[r²SCAN with HSE06 band edges] tetragonal strontium stannate, aluminum substituting for tin (Al_Sn), at the allowed chemical potentials that minimize its formation energy (remark: further charges may be stable): formation energy with Fermi level at valence band top (charge -1) = 2.73 eV
[r²SCAN+rVV10 with HSE06 band edges] K6Na3GaSb4 in P63/mmc, Ba on K's site, in the growth that favours it most (remark: further charges may be stable): formation energy with Fermi level at valence band top (charge +1) = -0.27 eV, formation energy with Fermi level at valence band top (charge -1) = 2.33 eV, formation energy with Fermi level at valence band top (charge -2) = 4.00 eV
[r²SCAN+rVV10 with HSE06 band edges] C6H4Ag2N2O5 in P21/c, vacant oxygen site (Va_O), Wyckoff position 4e at (0.18, 0.52, 0.25), chemical potentials fixed by the host's decomposition products (remark: further charges may be stable): formation energy with Fermi level at valence band top (charge 0) = 1.47 eV
[r²SCAN with HSE06 band edges] Ca(SCN)2 (calcium thiocyanate) in C2/c, antisite nitrogen on the sulfur sublattice (N_S), reservoirs: phases into which the host would decompose: formation energy with Fermi level at valence band top (charge +1) = 1.31 eV, formation energy with Fermi level at valence band top (charge 0) = 1.82 eV, formation energy with Fermi level at valence band top (charge -1) = 3.23 eV
[r²SCAN with HSE06 band edges] AlTaO4 (aluminum tantalate) in I41md, nitrogen substituting for oxygen (N_O), 8b site (0, 0.19, 0.76), under growth conditions most favorable to the defect (remark: further charges may be stable): formation energy with Fermi level at valence band top (charge 0) = 2.59 eV, formation energy with Fermi level at valence band top (charge -1) = 4.21 eV
[r²SCAN with HSE06 band edges] CaTiSiO5 in C2/c, Fe on Ti's site, in the growth that favours it most (remark: further charges may be stable): formation energy with Fermi level at valence band top (charge -1) = 3.04 eV, formation energy with Fermi level at valence band top (charge -2) = 7.22 eV
[r²SCAN with HSE06 band edges] Sr3O(CO4) in I4/mcm, nitrogen substituting for oxygen (N_O), position 16l, fractional coordinates 0.12, 0.62, 0.33, optimal growth conditions for incorporating the defect: formation energy with Fermi level at valence band top (charge +1) = 1.30 eV, formation energy with Fermi level at valence band top (charge 0) = 2.41 eV, formation energy with Fermi level at valence band top (charge -1) = 4.72 eV
[r²SCAN+rVV10 with HSE06 band edges] haidingerite (CaHAsO4·H2O), silicon substituting for arsenic (Si_As), at the allowed chemical potentials that minimize its formation energy (remark: further charges may be stable): formation energy with Fermi level at valence band top (charge 0) = 2.32 eV, formation energy with Fermi level at valence band top (charge -1) = 3.87 eV
[r²SCAN with HSE06 band edges] InAl3N4 in Cm, In on Al's site, site 2a at 0.75 0 0.09, in equilibrium with the phases into which the crystal would decompose: formation energy with Fermi level at valence band top (charge 0) = -0.01 eV
[r²SCAN+rVV10 with HSE06 band edges] beta-GeSe2 in P21/c, interstitial Se, in the growth that favours it most (remark: further charges may be stable): formation energy with Fermi level at valence band top (charge +2) = 0.10 eV, formation energy with Fermi level at valence band top (charge +1) = 0.38 eV, formation energy with Fermi level at valence band top (charge 0) = 0.65 eV, formation energy with Fermi level at valence band top (charge -1) = 3.07 eV, formation energy with Fermi level at valence band top (charge -2) = 5.46 eV
[r²SCAN with HSE06 band edges] andalusite (Al2SiO5), nitrogen substituting for oxygen (N_O), 4g site at (0.42, 0.64, 0), under growth conditions most favorable to the defect (remark: further charges may be stable): formation energy with Fermi level at valence band top (charge +3) = 1.03 eV, formation energy with Fermi level at valence band top (charge +1) = 1.50 eV, formation energy with Fermi level at valence band top (charge 0) = 2.46 eV, formation energy with Fermi level at valence band top (charge -1) = 5.27 eV
[r²SCAN with HSE06 band edges] RuSbS in P21/c, hydrogen in an interstitial position (H_i), at the allowed chemical potentials that minimize its formation energy: formation energy with Fermi level at valence band top (charge +1) = 0.74 eV, formation energy with Fermi level at valence band top (charge 0) = 1.97 eV, formation energy with Fermi level at valence band top (charge -1) = 3.27 eV
[r²SCAN with HSE06 band edges] BiScO3 (bismuth scandate) in R3c, iron substituting for scandium (Fe_Sc), at the allowed chemical potentials that minimize its formation energy (remark: further charges may be stable): formation energy with Fermi level at valence band top (charge +2) = -2.01 eV, formation energy with Fermi level at valence band top (charge -1) = 3.25 eV, formation energy with Fermi level at valence band top (charge -2) = 7.39 eV, formation energy with Fermi level at valence band top (charge -3) = 10.86 eV
[r²SCAN with HSE06 band edges] HoTaO4 (holmium tantalate) in C2/c, cobalt substituting for tantalum (Co_Ta), at the allowed chemical potentials that minimize its formation energy: formation energy with Fermi level at valence band top (charge +3) = -0.13 eV, formation energy with Fermi level at valence band top (charge +1) = 1.62 eV, formation energy with Fermi level at valence band top (charge 0) = 2.60 eV, formation energy with Fermi level at valence band top (charge -1) = 3.96 eV, formation energy with Fermi level at valence band top (charge -2) = 6.37 eV
[r²SCAN with HSE06 band edges] Al6Ge5 in R-3c, vacant germanium site (Va_Ge), Wyckoff site 18e at 0.35, 0, 0.25, growth conditions giving the lowest defect formation energy: formation energy with Fermi level at valence band top (charge +2) = 2.26 eV, formation energy with Fermi level at valence band top (charge 0) = 2.10 eV, formation energy with Fermi level at valence band top (charge -1) = 2.47 eV, formation energy with Fermi level at valence band top (charge -2) = 2.96 eV, formation energy with Fermi level at valence band top (charge -3) = 3.61 eV, formation energy with Fermi level at valence band top (charge -4) = 4.38 eV
[r²SCAN+rVV10 with HSE06 band edges] Ag2ZnSiTe4 in I-4, Ag on Zn's site, in the growth that favours it most: formation energy with Fermi level at valence band top (charge 0) = 0.63 eV, formation energy with Fermi level at valence band top (charge -1) = 0.73 eV